Simulation summary

r²SCAN run on orthorhombic Li7 N6 Np2 (Cmmm) finished: net magnetization = 0.00 μ_B/atom
r²SCAN run on Cu2PdO3 (Ama2) finished: net magnetization = 0.00 μ_B/atom
r²SCAN run on cubic Pd2 Te1 (Fm-3m) finished: net magnetization = 0.00 μ_B/atom
r2SCAN+rVV10 run on monoclinic Ge2 O6 Si1 (C2) finished: net magnetization = 0.00 μ_B/atom